First-principles data

Formula  Space group  Functional  Plasma frequency [eV]  Rms Fermi velocity [×10⁵ m/s]  Resistivity times mean free path [×10⁻¹⁶ Ω m²]  Lowest plasma frequency [eV]  Highest plasma frequency [eV]  Resistivity times mean free path along best axis [×10⁻¹⁶ Ω m²]
ZrNb₂Sn  Cmcm  r2SCAN  4.08  4.02  13.2  2.50  4.98  9.10